First-principles data

With r2SCAN, we obtain for trigonal Ag1 In3 Y2 [P3m1] an energy above the convex hull of 0.0 meV/atom, a cohesion energy of 3.62 eV/atom, a density of states at the Fermi energy of 0.17 per eV per atom, a Sommerfeld constant without mass enhancement of 2.46 mJ/(mol K²) and a mass per unit volume of 7.03 g/cm³.